Computed values

When CaMgVI6 (space group P312, No. 149) is calculated with vdW-DF2, the volume of the unit cell is 351.9 Å³ and the number of formula units Z is 1.
We ran HSE on MgTiN2 (space group I41/amd, No. 141) and found that its volume of the unit cell is 153.4 Å³, its number of formula units Z is 4 and its volume per atom is 9.589 Å³.
We ran r²SCAN on SnPbGe2 (space group Cm, No. 8) and found that its volume of the unit cell is 725.1 Å³, its number of formula units Z is 6 and its volume per atom is 30.21 Å³.
We ran MACE-MPA-0 (machine-learned potential) on YPdInO4 (space group I4mm) and found that its volume of the unit cell is 181.2 Å³ and its number of formula units Z is 2.
When PbTiO4 (space group I41md, No. 109) is calculated with HSE, the volume of the unit cell (Z = 4) is 287.5 Å³ and the volume per atom is 11.98 Å³.
When Ba3LaScS6 (space group R-3c, No. 167) is calculated with r2SCAN+rVV10, the volume of the unit cell (hexagonal axes) is 1798 Å³ and the number of atoms in the cell is 66.
When Pb3Zn3Te5Se (space group Cm, No. 8) is calculated with rVV10, the volume of the unit cell (Z = 2) is 826.7 Å³.
We ran r2SCAN+rVV10 on ZnScInSe4 (space group C2/c, No. 15) and found that its volume of the unit cell (Z = 8) is 1434 Å³ and its volume per atom is 25.61 Å³.
When NiPt2Sn6 (space group I4/mmm) is calculated with r²SCAN, the volume of the unit cell (Z = 2) is 392.9 Å³.
When BaPt2P2 (space group I4/mmm, No. 139) is calculated with GGA-PBEsol, the volume of the unit cell (10 atoms) is 204.5 Å³.
We ran r²SCAN on Lu2CN (space group P4/mmm, No. 123) and found that its volume of the unit cell (Z = 1) is 55.32 Å³.
When WSn3S4Se4 (space group Pm, No. 6) is calculated with r2SCAN+rVV10, the volume of the unit cell is 291.4 Å³, the number of formula units Z is 1 and the volume per atom is 24.28 Å³.
When Ni6AlGaSi4 (space group P6/mmm) is calculated with rVV10, the volume of the unit cell is 162.2 Å³ and the number of formula units Z is 1.
When Ni2CuSn (space group Fm-3m) is calculated with PET-OMat-S (machine-learned potential), the volume of the unit cell is 212.8 Å³ and the number of atoms in the cell is 16.
When YAu2Al (space group Fm-3m, No. 225) is calculated with PET-OMAD-S (machine-learned potential), the volume of the unit cell (Z = 4) is 305.4 Å³ and the volume per atom is 19.09 Å³.
When Mg4Pt3AuGa2 (space group C2, No. 5) is calculated with r²SCAN, the volume of the unit cell (Z = 2) is 354.5 Å³.
We ran GGA-PBEsol on Nb5Zn (space group P-62m, No. 189) and found that its volume of the unit cell (Z = 1) is 103.8 Å³ and its volume per atom is 17.29 Å³.
We ran GGA-PBEsol on Ni4GeSi3 (space group P21/m, No. 11) and found that its volume of the unit cell is 194.3 Å³ and its number of formula units Z is 2.
We ran rVV10 on alpha-yttrium and found that its volume of the unit cell is 65.36 Å³ and its number of atoms in the cell is 2.
When UB2C (space group R-3m, No. 166) is calculated with r²SCAN, the volume of the unit cell (hexagonal axes, Z = 9) is 407.2 Å³.
We ran r²SCAN on Hg5MnSe2Te4 (space group P3m1) (remark: not the ground state) and found that its volume of the unit cell is 394.6 Å³ and its number of atoms in the cell is 12.
We ran GGA-PBEsol on Rh5Cu2 (space group Immm, No. 71) and found that its volume of the unit cell is 181.9 Å³, its number of formula units Z is 2 and its volume per atom is 12.99 Å³.
When Ba2ZrPbO6 (space group P4/mmm, No. 123) is calculated with r²SCAN, the volume of the unit cell is 153.6 Å³ and the number of atoms in the cell is 10.
When ScPdIn (space group Cmcm, No. 63) is calculated with DFT-LDA, the volume of the unit cell (12 atoms) is 216.2 Å³.
When AgIn3P2Se2 (space group P-4m2, No. 115) is calculated with vdW-DF3-opt1, the volume of the unit cell (8 atoms) is 213.2 Å³.
We ran DFT-LDA on SnGe3Si8 (space group P3m1, No. 156) and found that its volume of the unit cell is 259.1 Å³, its number of atoms in the cell is 12 and its volume per atom is 21.59 Å³.
We ran MACE-MPA-0 (machine-learned potential) on Fe2CoNi (space group Pmmm, No. 47) and found that its volume of the unit cell is 45.92 Å³, its number of formula units Z is 1 and its volume per atom is 11.48 Å³.
We ran GGA-PBEsol on C4H24F12N12Zr2 (space group P-1, No. 2) and found that its volume of the unit cell is 591.7 Å³ and its number of atoms in the cell is 54.
We ran vdW-DF on CaAg2S2 (space group I41/amd, No. 141) and found that its volume of the unit cell (Z = 4) is 460.6 Å³.
When PbGeO4 (space group Cmmm) is calculated with r²SCAN, the volume of the unit cell (12 atoms) is 139.1 Å³.
We ran DFT-LDA on rock-salt germanium monoselenide and found that its volume of the unit cell is 174.8 Å³ and its number of atoms in the cell is 8.
When Y6CN2O3 (space group C2/m) is calculated with r²SCAN, the volume of the unit cell (Z = 2) is 348.8 Å³ and the volume per atom is 14.53 Å³.